MACE-MPA-0 (machine-learned potential) predicts that hexagonal TaMo2 (P63/mmc, no. 194) has a conventional cell volume of 200.3 Å³ and a number of atoms in the cell of 12.